Crystal, Symmetry, System, Functional, Remark, Result
InGaSe2I2, Cm, +0.75% biaxial strain in the (010) plane, rVV10, without LO-TO splitting, highest Γ-point phonon frequency 239 cm^-1
Na3In(PO4)2, C2/m, -, r2SCAN meta-GGA, -, one-dimensional √⟨u²⟩ for In at 0 K 3.4 pm; one-dimensional √⟨u²⟩ for In at 300 K 7.1 pm
magnesium copper germanide MgCuGe, P4/nmm, -, r2SCAN meta-GGA, -, unscreened Drude ħω_p 6.03 eV; lowest bare plasma energy over all polarisations 4.86 eV; position of the lowest plasmon resonance 2.22 eV; width of the transparency window above the plasmon 0.00 eV; plasmonic quality factor −ε1/ε2 at 633 nm 0.40; solar absorptivity of the opaque material 40 %
MnCr3P6Te2O24, P1, -, r2SCAN+U shifted to the HSE06 gap, -, calculated optical absorption onset relative to Eg 0.02 eV; direct optical absorption onset E_onset at 10 μm⁻¹ 2.81 eV; absorption coefficient at 589 nm from direct transitions 0.00 per μm; theoretical maximum power conversion efficiency of a 0.5 μm thick solar cell from direct absorption 14.6 %
LaMg2Cu2, C2/m, -, r2SCAN meta-GGA, -, La 5d contribution to N(EF) in states per eV per La atom 1.13; La 4f contribution to N(EF) in states per eV per La atom 0.11; Cu 3d contribution to N(EF) in states per eV per Cu atom 0.058
Hf2ReAl, P4/mmm, -, r2SCAN meta-GGA, -, net magnetization 0.00 μB per atom
intermetallic Ta3Fe8In, P3m1, -, r2SCAN meta-GGA, -, shear elastic modulus 90.8 GPa; modulus of elasticity 232 GPa; Poisson's ratio σ 0.28; ρ 11.2 g/cm^3; hydrostatic bulk modulus 175 GPa; AU 0.16
Mo4AlGeC2, P-6m2, +2.4% biaxial strain in the (10-10) plane, vdW-DF3-opt2, -, DOS within ~0.2 eV of EF 0.608 states/eV per atom; strain-induced change in total energy 16.66 meV/atom; average in-plane stress (σxx + σyy)/2 (tensile > 0) 8.130 GPa
Pd12PtBi3, P4/mmm, -, r2SCAN meta-GGA, -, volume 16.7 Å^3/atom
rubidium ruthenium oxide Rb3RuO3, Cmcm, -, r2SCAN meta-GGA, -, number of electrons in occupied 4p states per Rb atom 5.9; occupied Rb 4p band center relative to the valence band maximum -12.15 eV; number of electrons in occupied 4d states per Ru atom 6.3; occupied Ru 4d band center relative to the valence band maximum -3.21 eV; number of electrons in occupied 2p states per O atom 5.0; occupied O 2p band center relative to the valence band maximum -4.29 eV
BaCoS2O8, C2/m, -, HISS, -, volume 14.1 Å^3/atom
Y2O3, -, "Al migration by the interstitial mechanism, bixbyite, charge +3", RPA+ on r2SCAN's orbitals, this method missed its lab check, ΔEm for three-dimensional migration 1.85 eV